| Formula | Space group | Theory | Total spin moment [μB/formula unit] |
|---|---|---|---|
| PaFr2OF5 | I4mm | r²SCAN+rVV10 | 0.00 |